Simulation summary

crystal  space group  method  remark  magnetic moment [μB/formula unit]
V4Cr2C3As3  C2/c  DFT (r2SCAN)  -  0.00
Ti2FeN  R-3m  DFT (r2SCAN)  other calculations of this phase find no net moment  1.30
SnMnZnO4  Imma  r2SCAN+U  -  0.00
Ni3Co3Fe2  P-4m2  r2SCAN+rVV10  another spin order may be lower  12.80
SrRh4As12  Im-3  DFT (r2SCAN)  -  0.00
Mo3ZrN6  P6_3/mcm  DFT (PBEsol)  -  0.00
Sn2Ba  P-3m1  DFT (PBE)  -  0.00
EuSrSe2  P4/mmm  DFT (r2SCAN)  another spin order may be lower  7.0
Bi2Sr2O2Te3  C2/m  DFT (r2SCAN)  -  0.00
BiBaCs  Pnma  r2SCAN+rVV10  -  0.00
CoHf2N2  I4/mmm  r2SCAN-L  doubtful  0.74
MnLiNaO3  Fdd2  DFT (r2SCAN)  another spin order may be lower  3.0
Am4NpO10  I4/mmm  DFT (r2SCAN)  -  23.00
TaCo  Pm-3m  DFT (r2SCAN)  -  1.85
thallium niobate  P4mm  vdW-DF-cx  -  0.00
MoTa2ZrS8  Pmm2  rVV10  doubtful: two programs disagree under rVV10; another spin order may be lower  0.92
Cr2PbO6  P-31m  PBEsol+U+SOC  another spin order may be lower  2.26
MnK2H5  P4/mmm  hybrid DFT (HSE06)  not the ground state  0.00
Sc7C2Bi3  Cmmm  DFT (r2SCAN)  -  0.00
InCdCl3  Pnma  r2SCAN+rVV10  -  0.00
Cu4Gd2Ge3Si  P4mm  PBE+U  -  0.00
SnSrP2  P2_12_12_1  r2SCAN+rVV10  -  0.00
SrCaNi2H6  P4/nmm  DFT (r2SCAN)  -  0.00
AlMn2CuTe4  I-42m  DFT (r2SCAN)  -  0.00